* Ca4Cu2Ag5 (space group P2/m): DFT (r2SCAN) cell volume (Z = 1) 248.8 Å³
* GeSi9C10 (space group P3m1): hybrid DFT (HSE06) cell volume V 208.8 Å³, number of atoms in the cell 20
* Ti2GeSi (space group Pmma): DFT (r2SCAN) cell volume 139.9 Å³, number of atoms in the cell 8
* Tl4SSe (space group C2/m, #12): rVV10 cell volume V 387.4 Å³, number of atoms in the cell 12
* Sr2MgTeO6 (space group C2/m): SevenNet-0+D3(BJ) (machine-learned potential) conventional cell volume (20 atoms) 251.6 Å³
* Na17Fe5O16 (space group Cm, #8): r2SCAN+U unit cell volume (Z = 2) 1075 Å³
* Ni4InSn2Sb (space group I4/mmm, #139): hybrid DFT (HSE06) conventional cell volume 281.9 Å³, number of formula units Z 2, volume per atom 17.62 Å³
* In4N2PSb (space group P1): DFT (r2SCAN) conventional cell volume 177.9 Å³, number of atoms in the cell 8, volume per atom 22.24 Å³
* Co2SnGe2 (space group P-3m1, #164): vdW-DF-C09 cell volume 77.45 Å³, number of atoms in the cell 5
* K3YCr2O6 (space group C2/m, #12): r2SCAN+U cell volume 319.0 Å³, number of formula units Z 2
* Co3SnGe2 (space group P6/mmm): DFT (r2SCAN) unit-cell volume (Z = 1) 85.86 Å³, volume per atom 14.31 Å³
* Mo2RhCu (space group Pmmm, #47): DFT-LDA cell volume 54.05 Å³, number of atoms in the cell 4
* RbVO2 (space group I-42d): r2SCAN+rVV10 cell volume V 263.8 Å³, number of atoms in the cell 16, volume per atom 16.49 Å³
* Fe9Co2Pd (space group P4/mmm, #123): DFT-LDA unit cell volume 131.9 Å³, number of atoms in the cell 12, volume per atom 10.99 Å³
* TaNbWMo (space group P4mm): DFT (r2SCAN) cell volume 66.84 Å³, number of formula units Z 1
* BeMoN2 (space group R3m): r2SCAN+rVV10 volume of the unit cell (hexagonal axes) 105.0 Å³, number of formula units Z 3
* arsenic(III) telluride (space group R-3c, #167): r2SCAN+D4 cell volume V (hexagonal axes) 894.6 Å³, number of atoms in the cell 30
* Hf4Ru5Zn (space group P4/mmm, #123): DFT (PBEsol) unit cell volume (10 atoms) 158.6 Å³
* wurtzite SiGe (space group P63mc): DFT-LDA unit-cell volume (4 atoms) 84.51 Å³
* VRuCoPt (space group Pmmm, #47): hybrid DFT (HSE06) cell volume 50.66 Å³, number of formula units Z 1
* Zr2CoNiGe2 (space group Pmc21): r2SCAN+rVV10 unit cell volume (Z = 2) 183.7 Å³
* ZrSi2 (space group Cmcm): hybrid DFT (HSE06) unit-cell volume (Z = 4) 198.5 Å³
* In7Ag (space group P-6m2): DFT-LDA volume of the conventional unit cell 187.3 Å³, number of formula units Z 1
* BaHfH6 (space group R-3m, #166): DFT (PBE) unit cell volume (hexagonal axes, Z = 3) 221.1 Å³